Computed values

[r²SCAN] monoclinic lanthanum disulphide, V_S[0], 4e site (0.5, 0.65, 0.4), under S-rich conditions: defect formation enthalpy ΔHf = 0.90 eV
[r²SCAN] scandium rhenium nitride ScRe₃N₆ in P6₃22, V_N[0], N-rich growth conditions: defect formation enthalpy ΔHf = 2.01 eV